Calculated properties

AlAsSZn [R3m] by derived from a search for surface states (r2SCAN) -> fraction of the bulk semilocal band gap retained at the surface 100 %